First-principles data

Crystal & Space group & Theory & Remark & Magnetic moment [μB per formula unit] \\
\hline
tantalum niobium chromium carbide Ta$_3$Nb$_2$CrC$_6$ & P3m1, no. 156 & PBEsol & another spin order may be lower & 1.59 \\
NiFe & R-3m & rSCAN & - & 3.52 \\
Mg3Cd3In & R3 & r²SCAN & - & 0.00 \\
CaAg2SiS4 & I222 & HSE06 & - & 0.00 \\
Ta2Se & P4/nmm & rev-vdW-DF2 & - & 0.00 \\
Fe2PdNi6 & C2/m & LDA & another spin order may be lower & 9.46 \\
yttrium nitride Y$_5$N$_4$ & P-3m1, no. 164 & r²SCAN & the magnetic order is undecided & 0.6 \\
lutetium copper telluride LuCuTe$_2$ & P3m1, no. 156 & r²SCAN+D3 & - & 0.00 \\
Ba$_2$MnSi$_2$O$_7$Cl & P4bm, no. 100 & r²SCAN+U & - & 0.00 \\
sodium lithium silver antimonide NaLi$_3$Ag$_2$Sb$_2$ & P-4m2, no. 115 & r²SCAN+rVV10 & - & 0.00 \\
FeIn$_2$SiSe$_6$ & P2$_1$, no. 4 & r²SCAN+rVV10 & - & 0.00 \\
LiBa$_4$CrRe$_2$O$_{12}$ & R-3m, no. 166 & r²SCAN+U & - & 1.0 \\
strontium molybdenum oxide Sr$_4$Mo$_3$O$_{10}$ & I4/mmm, no. 139 & r²SCAN & - & 0.00 \\
3R-MoSe2 & R3m & r²SCAN & - & 0.00 \\
MnGa2SO3 & P1 & PBEsol & not the ground state & 5.00 \\
strontium titanium rhenium oxide Sr$_3$Ti$_2$ReO$_9$ & P-3m1, no. 164 & r²SCAN+U & - & 0.00 \\
Mg(CN)$_2$ & P-43m, no. 215 & r²SCAN & - & 0.00 \\
double perovskite Sr$_2$LuRuO$_6$ & - & r²SCAN & - & 0.00 \\
Mn3ZnN & Pm-3m & PW91 & other calculations of this phase find no net moment & 3.78 \\
YSc6Zr2 & P-6m2 & r²SCAN & - & 0.85 \\
KAgSe & Pnma & r²SCAN+rVV10 & - & 0.00 \\
tantalum gallium nitride Ta$_3$Ga$_2$N & P4$_1$32, no. 213 & r²SCAN & - & 0.00 \\
intermetallic TaNiCo$_4$ & F-43m, no. 216 & WC & another spin order may be lower & 4.08 \\
Nb3Mo2Ru & Cmmm & r²SCAN & - & 0.00 \\
KBaBiHgO$_6$ & I-4m2, no. 119 & r²SCAN & - & 0.00 \\
VSiO(PO4)2 & P4/ncc & r²SCAN+U & - & 0.00 \\
GdPdBi & F-43m & PBEsol & in its own antiferromagnetic order & 0.00 \\
scandium chromium rhodium boride Sc$_2$CrRh$_5$B$_2$ & P4/mbm, no. 127 & PBE & other calculations of this phase find no net moment & 2.75 \\
scandium tungsten carbide Sc$_3$WC$_4$ & I4/mmm, no. 139 & r²SCAN & - & 0.00 \\
manganese vanadium niobium oxide Mn$_2$VNbO$_6$ & R3, no. 146 & PBE & not the ground state & 11.99 \\
Ti$_2$Mn$_2$CoIrGe$_2$ & P-4m2, no. 115 & r²SCAN & - & 0.00 \\
Zn4TeSe2S & I-42m & r²SCAN & - & 0.00 \\